Computed values

| formula | space group | functional | hole Fermi-surface complexity factor from one-shot GW | G0W0 hole effective mass along the lightest direction [m₀] | mh* (G0W0, heaviest direction) [m₀] | assured p-type complexity factor calculated with G0W0 | assured G0W0 hole DOS effective mass [m₀] |
|---|---|---|---|---|---|---|---|
| Hf5SrBa4O15 | R-3m, No. 166 | G₀W₀@r2SCAN | 4.3 | 1.93 | 1.97 | 3.2 | 3.87 |